- Cu2BeSiS4 in I-42m: DFT (LDA) unit-cell volume 254.4 Å³, number of formula units Z 2
- SrTcO3 in C2/m: MACE-MPA-0+D3(BJ) (machine-learned potential) unit-cell volume (20 atoms) 307.4 Å³, volume per atom 15.37 Å³
- rhombohedral Sb2Se3 in R-3m: vdW-DF2 unit-cell volume (hexagonal axes, 15 atoms) 479.9 Å³, volume per atom 31.99 Å³
- Hg3SeTe2 in I-4m2: Stillinger-Weber (force field) unit-cell volume (Z = 2) 381.3 Å³, volume per atom 31.78 Å³
- Mo7TaGe8Si8 in P4mm: DFT-r2SCAN unit-cell volume 362.9 Å³, number of formula units Z 1, volume per atom 15.12 Å³
- brannerite-type V2MgO6: r²SCAN+rVV10 unit-cell volume 196.0 Å³, number of atoms in the cell 18
- Pt3LuB in P4mm: DFT-r2SCAN unit-cell volume 77.50 Å³, number of atoms in the cell 5
- pyrite-type MgTe2 in Pa-3: DFT-r2SCAN unit-cell volume 355.6 Å³, number of formula units Z 4
- CuMo3 in Pm-3n: GAM unit-cell volume 118.9 Å³, number of formula units Z 2
- Pd2YSi2 in I4/mmm: DFT-PBEsol unit-cell volume 166.3 Å³, number of formula units Z 2, volume per atom 16.63 Å³
- CoPd3Ge2Si2 in Pm: DFT-PBEsol unit-cell volume (8 atoms) 114.7 Å³
- GaAl in R-3m: PET-OMat-S (machine-learned potential) unit-cell volume (hexagonal axes) 105.3 Å³, number of formula units Z 3, volume per atom 17.55 Å³
- HgV4C2 in P-3m1: DFT-r2SCAN unit-cell volume (Z = 2) 170.5 Å³
- AuSbF6 in R-3: DFT-HSE06 unit-cell volume (hexagonal axes) 464.5 Å³, number of formula units Z 3
- IrMg4La in Pmma: DFT-r2SCAN unit-cell volume (12 atoms) 280.2 Å³
- SnBaF6 in R-3: DFT-PBE unit-cell volume (hexagonal axes) 548.0 Å³, number of atoms in the cell 24, volume per atom 22.83 Å³